First-principles data

We ran PBEsol, quasi-harmonic to first order on Ag2 Si2 Yb1 in I4/mmm and found that its mean linear thermal expansivity at 300 K calculated with the PBEsol functional is 14.0 ×10⁻⁶ K⁻¹, its mean linear CTE (300–1000 K, PBEsol) is 14.8 ×10⁻⁶ K⁻¹ and its thermodynamic Gruneisen parameter γ_th from PBEsol at T = 300 K is 1.85.

We ran r2SCAN+rVV10 on Co1 Cu2 Se4 Sn1 in I-42m and found that its crystal density is 5.77 g/cc, its formation energy ΔE_cp relative to the most competing phases is 20 meV per atom and its atomization energy per atom is 3.77 eV/atom. Experimentally, Co1 Cu2 Se4 Sn1 (I-42m) has a density of 5.6699 g/cm³ (tetragonal, calculated from X-ray cell).